First-principles data

rigid-ion Morse (force field) predicts that rhombohedral BaAl₂ZrO₆ (R32, No. 155) has a unit cell volume (hexagonal axes, Z = 3) of 327.8 Å³ and a volume per atom of 10.93 Å³. PET-OMAD-S (machine-learned potential) predicts that TaC (F-43m) has a unit cell volume (Z = 4) of 110.0 Å³ and a volume per atom of 13.75 Å³. r²SCAN+U predicts that tetragonal K₂Ti₃F₁₂ (I4mm, No. 107) has a unit cell volume of 534.5 Å³ and a number of atoms in the cell of 34. r²SCAN+rVV10 gives monoclinic K₂AgIn₃Se₆ (C2/c, No. 15) a unit-cell volume of 2868 Å³ and a number of formula units Z of 8. r2SCAN meta-GGA gives tetragonal RhPd₂Be₂ (I4/mmm, No. 139) a volume of the conventional unit cell of 116.7 Å³ and a number of formula units Z of 2. DFT (PBEsol) gives cubic Hf₃InB (Pm-3m, No. 221) a cell volume V (Z = 1) of 94.40 Å³. DFT (PBEsol) predicts that cubic PuPt₂ (Fd-3m, No. 227) has a unit cell volume of 439.0 Å³, a number of formula units Z of 8 and a volume per atom of 18.29 Å³. PET-OMat-S (machine-learned potential) predicts that PtAg2Au3 (P4mm) has a unit cell volume of 104.3 Å³ and a number of formula units Z of 1. DFT (PBE) gives CdZn2O3 (Imm2) a unit-cell volume of 165.2 Å³ and a number of atoms in the cell of 12. r²SCAN+rVV10 gives Cd3ZnTe4 (I-42m) a unit-cell volume (16 atoms) of 525.3 Å³. r²SCAN+rVV10 predicts that rhombohedral Lu₂CBr₂ (R-3m, No. 166) has a cell volume (hexagonal axes, 15 atoms) of 328.9 Å³. r²SCAN+rVV10 gives monoclinic K₂ZnI₄ (P2₁, No. 4) a unit-cell volume of 557.6 Å³ and a number of formula units Z of 2. DFT (PBEsol) gives orthorhombic ordered Zr₀.₁₂₅Ti₀.₈₇₅Si (Amm2, No. 38) a cell volume V (32 atoms) of 471.4 Å³. r2SCAN meta-GGA gives triclinic Sc₄GaB₃O₁₂ (P-1, No. 2) a unit cell volume of 230.5 Å³, a number of formula units Z of 1 and a volume per atom of 11.53 Å³. r²SCAN+U gives KCoMn2O6 (Cmcm) a cell volume V of 534.8 Å³ and a number of formula units Z of 4. PET-MAD-S 1.6 (machine-learned potential) gives trigonal Mg₂Sb₃ (P-3m1, No. 164) a cell volume V of 140.7 Å³, a number of formula units Z of 1 and a volume per atom of 28.15 Å³. PET-OMat-S (machine-learned potential) gives orthorhombic CdHgZnS₃ (Pmm2, No. 25) a unit cell volume (12 atoms) of 290.9 Å³ and a volume per atom of 24.24 Å³. DFT (PBE) gives B2 ScAg (Pm-3m, No. 221) a volume of the conventional unit cell of 40.69 Å³ and a number of formula units Z of 1. r²SCAN+rVV10 gives orthorhombic Nd₃Bi₇ (Cmmm, No. 65) a conventional cell volume of 613.2 Å³, a number of formula units Z of 2 and a volume per atom of 30.66 Å³. optB88-vdW predicts that orthorhombic STe₂ (Fmmm, No. 69) has a unit cell volume of 373.0 Å³, a number of formula units Z of 4 and a volume per atom of 31.08 Å³. DFT-LDA gives trigonal MgHg₂Zn₃Te₆ (P3m1, No. 156) a cell volume (Z = 1) of 361.3 Å³. r2SCAN meta-GGA gives tetragonal CaTi₃SiN₂ (P4/nmm, No. 129) a volume of the unit cell of 205.8 Å³ and a number of formula units Z of 2. r²SCAN+rVV10 predicts that hexagonal Li₃La₂As₃ (P6₃/mcm, No. 193) has a unit-cell volume of 401.4 Å³ and a number of atoms in the cell of 16. r2SCAN meta-GGA predicts that triclinic Cm₂B₄O₉ (P-1, No. 2) has a volume of the conventional unit cell (30 atoms) of 294.3 Å³.